Simulation summary

| compound | space group | functional | remark | result |
|---|---|---|---|---|
| NbCu₄In₅ | P4/mmm | r2SCAN meta-GGA | - | magnetic moment 0.00 μB/formula unit |
| Fe₂Pd₃Pt₂Ni | Amm2 | r2SCAN meta-GGA | another spin order may be lower | total spin moment 8.30 μB/formula unit |